Computed values

rhombohedral Nb3Ru4Ge [No. 166]
functional: DFT (r2SCAN)
formation energy from the elements: -0.3 eV per atom

trigonal SnS3 [No. 147]
functional: r2SCAN+rVV10
calculated band gap: 1.1 eV

m-HfO2, nearest-neighbor N_O–Ta_Hf pair
functional: hybrid DFT (HSE06)
total magnetic moment in charge state +3: 1 Bohr magnetons
total magnetic moment in charge state 0: 0 Bohr magnetons
total magnetic moment in charge state -1: 1 Bohr magnetons
total magnetic moment in charge state -2: 2 Bohr magnetons

β-In2S3, electron carriers
functional: r2SCAN + SOC
thermoelectric power at room temperature and a carrier density of 1e+18 cm⁻³: -282 μV/K
thermoelectric power at room temperature and a carrier density of 1e+19 cm⁻³: -113 μV/K
thermoelectric power at room temperature and a carrier density of 1e+20 cm⁻³: -30 μV/K

tetragonal Zr2Zn3 [No. 127]
functional: DFT (r2SCAN)
imaginary dielectric function ε2 (interband only) at 0.5 eV: 69
imaginary dielectric function ε2 (interband only) at 0.75 eV: 41
imaginary dielectric function ε2 (interband only) at 1 eV: 41
imaginary dielectric function ε2 (interband only) at 1.25 eV: 37
imaginary dielectric function ε2 (interband only) at 1.5 eV: 35
imaginary dielectric function ε2 (interband only) at 2 eV: 26

tetragonal Sc3Os2Al [No. 123], Mössbauer signal from 189Os nuclei
functional: DFT (r2SCAN)
δ(Os) relative to the ¹⁸⁹Ir source: -0.91 mm/s

Na2UF8 [I4/mmm], +3.6% biaxial strain in the (001) plane
functional: DFT (PBEsol)
calculated minimum direct band gap: 2.798 eV

SrIn2As2 [P63/mmc], at 600 K
functional: r2SCAN+rVV10
100 × F_cubic/F_harmonic at classical thermal displacements: 27
Γ_4ph as a percentage of Γ_total for heat-carrying phonons: 13
tunnelling contribution as a percentage of thermal conductivity: 5

Li3AmSb2 [P-3m1]
functional: DFT (r2SCAN)
largest sphere-integrated spin magnetic moment: 6.40 Bohr magnetons

Mn3Rh5 [Amm2]
functional: DFT (r2SCAN)
distance between the nearest manganese and rhodium atoms: 2.65 Å
Rh–Rh nearest-neighbor distance: 2.66 Å

orthorhombic InNbB2O6 [No. 31]
functional: DFT (r2SCAN)
mean Bader atomic volume of indium: 30.8 Å3
mean Bader atomic volume of niobium: 9.0 Å3
mean Bader atomic volume of boron: 1.7 Å3
mean Bader atomic volume of oxygen: 16.3 Å3

orthorhombic Ir6CuGa5 [No. 65]
functional: DFT (r2SCAN)
reflectance at 450 nm: 45 %
reflectance at 550 nm: 47 %
reflectance at 633 nm: 49 %
reflectance at 650 nm: 49 %